We ran HSE06 on CsRb₂KF₄ (Imm2, No. 44) and found that its cell volume is 389.8 Å³, its number of formula units Z is 2 and its volume per atom is 24.36 Å³.
We ran r2SCAN+D3(BJ) on PtNO₂F₆ (Cmmm, No. 65) and found that its unit-cell volume is 249.0 Å³ and its number of formula units Z is 2.
We ran PET-MAD-S 1.6 (machine-learned potential) on TaSiC₂ (P3m1, No. 156) and found that its unit-cell volume (Z = 2) is 97.94 Å³ and its volume per atom is 12.24 Å³.
When Rb2AgAuCl5F (Fmm2) is calculated with PBEsol+D3, the volume of the unit cell (Z = 4) is 1019 Å³.
When Ni₄MgSb (C2/m, No. 12) is calculated with LDA, the volume of the unit cell (Z = 2) is 149.6 Å³.
We ran HSE06 on Y₂Sc₂BiSe₃ (Cmmm, No. 65) and found that its cell volume V is 379.9 Å³ and its number of formula units Z is 2.
We ran r2SCAN on Sr₃LaMg₄ (P4/mmm, No. 123) and found that its cell volume V is 284.4 Å³, its number of atoms in the cell is 8 and its volume per atom is 35.55 Å³.
When SiF (P-3m1) is calculated with r2SCAN+rVV10, the conventional cell volume (4 atoms) is 72.32 Å³.
When beta-Si3N4 (P63/m) is calculated with PET-OMAD-S (machine-learned potential), the volume of the unit cell is 146.9 Å³, the number of formula units Z is 2 and the volume per atom is 10.49 Å³.
We ran r2SCAN on Co3WN5 (P63mc) and found that its cell volume V is 164.0 Å³ and its number of atoms in the cell is 18.
We ran r2SCAN on CaLa₂Ag₅Au (Amm2, No. 38) and found that its unit cell volume is 438.9 Å³ and its number of atoms in the cell is 18.
When InAl₃N₄ (Pmn2₁, No. 31) is calculated with r2SCAN+rVV10, the cell volume (16 atoms) is 183.5 Å³.
We ran PET-MAD-S 1.6+D3(BJ) (machine-learned potential) on InGa₄N₅ (R3m, No. 160) and found that its unit cell volume (hexagonal axes, 30 atoms) is 362.3 Å³.
We ran r2SCAN+rVV10 on Sc₅U₃S₈ (R3̄m, No. 166) and found that its unit cell volume (hexagonal axes, 48 atoms) is 912.0 Å³ and its volume per atom is 19.00 Å³.
We ran r2SCAN+rVV10 on Rb₂SnS₃ (P1̄, No. 2) and found that its unit cell volume (12 atoms) is 384.6 Å³.
We ran r2SCAN on Bi₂(SO₄)₃ (R3̄, No. 148) and found that its unit cell volume (hexagonal axes) is 1729 Å³ and its number of formula units Z is 6.